{"formula": "PtPN", "sg": "No. 198", "xc": "r²SCAN", "energy of mixing from PtN2 and PtP2 in the Pa-3 structure [meV/atom]": -145.7}